First-principles data

| Crystal | Space group | Functional | Calculated least direct gap [eV] |
|---|---|---|---|
| MgFeMo2O8 | P2, #3 | r2SCAN+U | 1.22 |
| NaYMgMoO6 | P2_1, #4 | HSE06 hybrid DFT | 4.12 |